When ThCoSn [P-62m] is calculated with r2SCAN meta-GGA, the elastic constant C11 is 171 GPa, the elastic constant C12 is 70.4 GPa, the elastic constant C13 is 98.3 GPa, the elastic constant C33 is 188 GPa and the elastic constant C44 is 63.9 GPa.

When Sc6ON5 [C2/m, no. 12] is calculated with r2SCAN meta-GGA, the elastic constant C46 is -5.4 GPa.

We ran r2SCAN meta-GGA on zircon-type ScAsO4 [I41/amd] and found that its elastic constant C11 is 271 GPa, its elastic constant C12 is 60.4 GPa, its elastic constant C13 is 117 GPa, its elastic constant C33 is 367 GPa, its elastic constant C44 is 86.8 GPa and its elastic constant C66 is 36.4 GPa.

We ran r2SCAN meta-GGA on Be2(BO3)F [R-3c, no. 167] and found that its elastic constant C11 is 346 GPa, its elastic constant C12 is 100 GPa, its elastic constant C13 is 58.0 GPa, its elastic constant C33 is 159 GPa, its elastic constant C44 is 20.7 GPa and its elastic constant C14 is 7.4 GPa.

We ran r2SCAN+U on NiAlW2O8 [P1, no. 1] and found that its elastic constant C11 is 355 GPa, its elastic constant C12 is 143 GPa, its elastic constant C13 is 146 GPa, its elastic constant C22 is 333 GPa, its elastic constant C23 is 156 GPa and its elastic constant C33 is 290 GPa.

When Sr2Mg2Au [C2/c, no. 15] is calculated with r2SCAN meta-GGA, the elastic constant C11 is 37.4 GPa, the elastic constant C12 is 19.6 GPa, the elastic constant C13 is 22.9 GPa, the elastic constant C22 is 51.6 GPa, the elastic constant C23 is 22.4 GPa and the elastic constant C33 is 52.5 GPa.

We ran r2SCAN meta-GGA on Ti2Pd2Zn3 [C2/m] and found that its elastic constant C46 is 8.4 GPa.

When GeNF [Cmc21, no. 36] is calculated with r2SCAN+rVV10 (remark: elastically unstable), the elastic constant C11 is 355 GPa, the elastic constant C12 is 12.0 GPa, the elastic constant C13 is 78.2 GPa, the elastic constant C22 is 54.6 GPa, the elastic constant C23 is 28.4 GPa and the elastic constant C33 is 217 GPa.

When Ta3Nb4In [P4/mmm, no. 123] is calculated with r2SCAN meta-GGA, the elastic constant C11 is 259 GPa, the elastic constant C12 is 131 GPa, the elastic constant C13 is 142 GPa, the elastic constant C33 is 237 GPa, the elastic constant C44 is 52.2 GPa and the elastic constant C66 is 45.9 GPa.

We ran r2SCAN meta-GGA on Ca4RhCu3 [Pmm2, no. 25] and found that its elastic constant C44 is 24.8 GPa, its elastic constant C55 is 24.3 GPa and its elastic constant C66 is 25.8 GPa.

We ran r2SCAN meta-GGA on alpha-lithium metaborate and found that its elastic constant C46 is 18.3 GPa.

We ran r2SCAN meta-GGA on Pt6ZnGa8 [R-3, no. 148] and found that its elastic constant C11 is 214 GPa, its elastic constant C12 is 118 GPa, its elastic constant C13 is 127 GPa, its elastic constant C33 is 253 GPa, its elastic constant C44 is 51.1 GPa and its elastic constant C14 is -0.2 GPa.

We ran r2SCAN meta-GGA on CuAu4Si [P-1, no. 2] and found that its elastic constant C11 is 145 GPa, its elastic constant C12 is 121 GPa, its elastic constant C13 is 108 GPa, its elastic constant C22 is 160 GPa, its elastic constant C23 is 122 GPa and its elastic constant C33 is 172 GPa.

When ordered BeSnAs0.5P1.5 [C2, no. 5] is calculated with r2SCAN meta-GGA, the elastic constant C11 is 144 GPa, the elastic constant C12 is 50.4 GPa, the elastic constant C13 is 33.4 GPa, the elastic constant C22 is 128 GPa, the elastic constant C23 is 51.6 GPa and the elastic constant C33 is 144 GPa.

We ran r2SCAN meta-GGA on CuAl2CrTi2S8 [Cm, no. 8] and found that its elastic constant C11 is 158 GPa, its elastic constant C12 is 62.0 GPa, its elastic constant C13 is 60.7 GPa, its elastic constant C22 is 159 GPa, its elastic constant C23 is 59.2 GPa and its elastic constant C33 is 182 GPa.

When Mg4TeSe3 [R3m] is calculated with r2SCAN+rVV10 and r2SCAN, the elastic constant C11 is 73.7 GPa, the elastic constant C12 is 35.7 GPa, the elastic constant C13 is 31.1 GPa, the elastic constant C33 is 79.5 GPa, the elastic constant C44 is 13.4 GPa and the elastic constant C14 is 6.7 GPa.

We ran r2SCAN+rVV10 on PtRu2(NH3)10Cl10 [C2/m, no. 12] and found that its elastic constant C44 is 2.1 GPa, its elastic constant C55 is 9.0 GPa, its elastic constant C66 is 5.7 GPa, its elastic constant C15 is -1.9 GPa, its elastic constant C25 is 0.0 GPa and its elastic constant C35 is -1.0 GPa.

We ran r2SCAN meta-GGA on Ca2LaCu4Si4 [Immm, no. 71] and found that its elastic constant C44 is 41.0 GPa, its elastic constant C55 is 45.5 GPa and its elastic constant C66 is 47.1 GPa.

When MnCuZnGa [Pmmm, no. 47] is calculated with r2SCAN meta-GGA, the elastic constant C44 is 77.5 GPa, the elastic constant C55 is 76.3 GPa and the elastic constant C66 is 78.1 GPa.

When Sr2Zn4Ge3Si [P-4m2] is calculated with r2SCAN meta-GGA, the elastic constant C11 is 109 GPa, the elastic constant C12 is 52.2 GPa, the elastic constant C13 is 35.9 GPa, the elastic constant C33 is 137 GPa, the elastic constant C44 is 37.6 GPa and the elastic constant C66 is 35.7 GPa.

We ran r2SCAN meta-GGA on Pd2AuAl2 [P4/mbm, no. 127] and found that its elastic constant C11 is 214 GPa, its elastic constant C12 is 130 GPa, its elastic constant C13 is 125 GPa, its elastic constant C33 is 201 GPa, its elastic constant C44 is 56.9 GPa and its elastic constant C66 is 47.3 GPa.

We ran r2SCAN+rVV10 on Ag2HgSiTeSe3 [Cm, no. 8] and found that its elastic constant C44 is 18.5 GPa, its elastic constant C55 is 15.9 GPa, its elastic constant C66 is 8.1 GPa, its elastic constant C15 is 2.8 GPa, its elastic constant C25 is 3.0 GPa and its elastic constant C35 is 2.7 GPa.

We ran r2SCAN meta-GGA on CaRh2Zn4 [P42/mnm, no. 136] and found that its elastic constant C11 is 115 GPa, its elastic constant C12 is 86.2 GPa, its elastic constant C13 is 92.6 GPa, its elastic constant C33 is 166 GPa, its elastic constant C44 is 25.6 GPa and its elastic constant C66 is 32.2 GPa.

When C6H4CuN5 [P-1] is calculated with r2SCAN+rVV10, the elastic constant C11 is 81.2 GPa, the elastic constant C12 is 16.2 GPa, the elastic constant C13 is 10.3 GPa, the elastic constant C22 is 22.9 GPa, the elastic constant C23 is 28.2 GPa and the elastic constant C33 is 61.4 GPa.

We ran r2SCAN+rVV10 on InSb2Te4 [R-3m] and found that its elastic constant C11 is 64.0 GPa, its elastic constant C12 is 32.2 GPa, its elastic constant C13 is 24.7 GPa, its elastic constant C33 is 37.6 GPa, its elastic constant C44 is 20.3 GPa and its elastic constant C14 is 10.5 GPa.

We ran r2SCAN+rVV10 and r2SCAN on BiAlTeCl4 [I-4] and found that its elastic constant C11 is 33.1 GPa, its elastic constant C12 is 11.9 GPa, its elastic constant C13 is 11.7 GPa, its elastic constant C33 is 22.8 GPa, its elastic constant C44 is 5.0 GPa and its elastic constant C66 is 7.8 GPa.

We ran r2SCAN meta-GGA on Ca3Rh2Zn4 [C2/m, no. 12] and found that its elastic constant C11 is 77.9 GPa, its elastic constant C12 is 45.5 GPa, its elastic constant C13 is 33.8 GPa, its elastic constant C22 is 112 GPa, its elastic constant C23 is 35.6 GPa and its elastic constant C33 is 101 GPa.

When Sc3MgO [Pm, no. 6] is calculated with r2SCAN meta-GGA, the elastic constant C44 is 20.7 GPa, the elastic constant C55 is 42.0 GPa, the elastic constant C66 is 31.9 GPa, the elastic constant C15 is 5.6 GPa, the elastic constant C25 is 2.5 GPa and the elastic constant C35 is 4.2 GPa.

We ran r2SCAN meta-GGA on Sr2Zn2AsP2 [C2/m] and found that its elastic constant C46 is -3.2 GPa.

When C10H10N2O8S2Zn [P-1] is calculated with r2SCAN+rVV10, the elastic constant C11 is 25.1 GPa, the elastic constant C12 is 18.8 GPa, the elastic constant C13 is 11.5 GPa, the elastic constant C22 is 75.2 GPa, the elastic constant C23 is 16.7 GPa and the elastic constant C33 is 36.8 GPa.

When Ag2CdSnSe2S2 [Fmm2, no. 42] is calculated with r2SCAN+rVV10 and r2SCAN, the elastic constant C44 is 12.5 GPa, the elastic constant C55 is 18.3 GPa and the elastic constant C66 is 6.0 GPa.

When Y4SbPSe2 [P2/m, no. 10] is calculated with r2SCAN+rVV10, the elastic constant C46 is 23.1 GPa.